Calculated properties

Task: estimate the r2SCAN0 result for Mg2Pb (Fm-3m).
Answer: second-order elastic constant C33 87.6 GPa, second-order elastic constant C44 40.0 GPa and second-order elastic constant C66 40.0 GPa
When it is measured, the C44 is 30.9 GPa.

Q: What does DFT-LDA give for Ga₃AlAsSb₃ (P3m1, no. 156)?
A: The second-order elastic constant C33 is 129.8 GPa, the second-order elastic constant C44 is 27.91 GPa, the Poisson's ratio (Voigt–Reuss–Hill average) is 0.258, the empirically predicted hardness HV is 5.127 GPa, the longitudinal wave speed cL in a polycrystal is 4.436 km s⁻¹ and the transverse wave speed cT in a polycrystalline solid is 2.534 km s⁻¹.

Task: estimate the DFT-LDA result for ZnMoN₂ (P6₃/mmc, no. 194).
Answer: second-order elastic constant C33 510.8 GPa, second-order elastic constant C44 63.98 GPa, Poisson's ratio (Voigt–Reuss–Hill average) 0.323, longitudinal wave speed cL in a polycrystal 7.416 km s⁻¹, transverse wave speed cT in a polycrystalline solid 3.791 km s⁻¹ and θD from elastic constants 596.5 K

Task: estimate the HSE06+D3 result for dhcp La.
Answer: second-order elastic constant C33 58.0 GPa, second-order elastic constant C44 15.1 GPa and second-order elastic constant C66 15.7 GPa

Q: What does DFT-LDA give for zinc-blende CdS (F4̄3m, no. 216)?
A: The second-order elastic constant C33 is 81.5 GPa, the second-order elastic constant C44 is 27.7 GPa and the second-order elastic constant C66 is 27.7 GPa.

Task: estimate the GGA-PBEsol result for Mg₄IrAgGe₂ (P6̄m2, no. 187).
Answer: second-order elastic constant C33 140.7 GPa, second-order elastic constant C44 40.90 GPa, Poisson's ratio (Voigt–Reuss–Hill average) 0.265, longitudinal wave speed cL in a polycrystal 4.867 km s⁻¹, transverse wave speed cT in a polycrystalline solid 2.751 km s⁻¹ and θD from elastic constants 347.7 K

Q: What does HSE give for Ti₂BP (P6₃/mmc, no. 194)?
A: The second-order elastic constant C33 is 350.0 GPa, the second-order elastic constant C44 is 158.5 GPa, the Poisson's ratio (Voigt–Reuss–Hill average) is 0.236, the longitudinal wave speed cL in a polycrystal is 8.579 km s⁻¹, the transverse wave speed cT in a polycrystalline solid is 5.044 km s⁻¹ and the θD from elastic constants is 703.4 K.

Task: estimate the r2SCAN+D3 result for AlB2-type ScB₂.
Answer: second-order elastic constant C33 406 GPa, second-order elastic constant C44 197 GPa and second-order elastic constant C66 240 GPa

Q: What does PBE0 give for CrAs (Pnma)?
A: The second-order elastic constant C33 is 153 GPa, the second-order elastic constant C44 is 104 GPa and the second-order elastic constant C66 is 54.8 GPa.

Q: What does HSE give for Ti₂CoNi₂Si₄ (P3̄m1, no. 164)?
A: The second-order elastic constant C33 is 220.8 GPa, the second-order elastic constant C44 is 44.87 GPa, the Poisson's ratio (Voigt–Reuss–Hill average) is 0.385, the longitudinal wave speed cL in a polycrystal is 6.584 km s⁻¹, the transverse wave speed cT in a polycrystalline solid is 2.844 km s⁻¹ and the θD from elastic constants is 399.8 K.

Task: estimate the optB88-vdW result for rock-salt BaO (Fm3̄m, no. 225).
Answer: second-order elastic constant C33 134 GPa, second-order elastic constant C44 34.6 GPa and second-order elastic constant C66 34.6 GPa
As measured, it has a C44 of 34.4 GPa (rocksalt).

Task: estimate the LAK result for GaP.
Answer: second-order elastic constant C33 140 GPa, second-order elastic constant C44 67.5 GPa and second-order elastic constant C66 67.5 GPa
In the lab, it shows a C44 of 70.47 GPa (single crystal, 300 K).

Q: What does GGA-PBEsol give for forsterite (Mg₂SiO₄) (Pnma, no. 62)?
A: The second-order elastic constant C33 is 312 GPa, the second-order elastic constant C44 is 77.1 GPa and the second-order elastic constant C66 is 64.6 GPa.

Q: What does GGA-PBEsol give for Ba2Li3Ge (R-3m)?
A: The second-order elastic constant C33 is 12.53 GPa, the second-order elastic constant C44 is 5.72 GPa, the Poisson's ratio (Voigt–Reuss–Hill average) is 0.336, the longitudinal wave speed cL in a polycrystal is 2.475 km s⁻¹, the transverse wave speed cT in a polycrystalline solid is 1.232 km s⁻¹ and the θD from elastic constants is 137.1 K.

Task: estimate the GGA-PBEsol result for LaAgGe₂Al (I4̄m2, no. 119).
Answer: second-order elastic constant C33 124.9 GPa, second-order elastic constant C44 18.40 GPa, Poisson's ratio (Voigt–Reuss–Hill average) 0.347, longitudinal wave speed cL in a polycrystal 4.240 km s⁻¹, transverse wave speed cT in a polycrystalline solid 2.053 km s⁻¹ and θD from elastic constants 252.2 K

Q: What does HISS give for CsNa₂ScCl₆ (R3, no. 146)?
A: The second-order elastic constant C33 is 27.97 GPa, the second-order elastic constant C44 is 6.21 GPa, the Poisson's ratio (Voigt–Reuss–Hill average) is 0.313, the longitudinal wave speed cL in a polycrystal is 3.087 km s⁻¹, the transverse wave speed cT in a polycrystalline solid is 1.611 km s⁻¹ and the θD from elastic constants is 175.2 K.

Task: estimate the GGA-PBEsol result for Ta3W5 (I-4m2).
Answer: second-order elastic constant C33 448.7 GPa, second-order elastic constant C44 107.2 GPa, Poisson's ratio (Voigt–Reuss–Hill average) 0.317, longitudinal wave speed cL in a polycrystal 4.823 km s⁻¹, transverse wave speed cT in a polycrystalline solid 2.494 km s⁻¹ and θD from elastic constants 328.1 K

Task: estimate the GGA-PBEsol result for Mg₃Rh₂Cu (P4/mmm, no. 123).
Answer: second-order elastic constant C33 167.5 GPa, second-order elastic constant C44 65.54 GPa, orientationally averaged unscreened plasma frequency 5.258 eV, in-plane Drude plasma frequency 5.080 eV, ħω_p,c 5.599 eV and ⟨ρλ⟩ (orientational average) 12.38 10⁻¹⁶ Ω m²

Q: What does GGA-PBEsol give for SrCu₂Al₃ (P6/mmm, no. 191)?
A: The second-order elastic constant C33 is 176.1 GPa, the second-order elastic constant C44 is 67.76 GPa, the orientationally averaged unscreened plasma frequency is 5.298 eV, the in-plane Drude plasma frequency is 5.224 eV, the ħω_p,c is 5.444 eV and the ⟨ρλ⟩ (orientational average) is 14.77 10⁻¹⁶ Ω m².

Task: estimate the B3LYP result for spinel Ge₃N₄.
Answer: second-order elastic constant C33 378 GPa, second-order elastic constant C44 237 GPa and second-order elastic constant C66 237 GPa

Q: What does rVV10 give for TiWS₃Se (P3m1, no. 156)?
A: The second-order elastic constant C33 is 53.73 GPa, the second-order elastic constant C44 is 7.31 GPa and the Poisson's ratio (Voigt–Reuss–Hill average) is 0.287.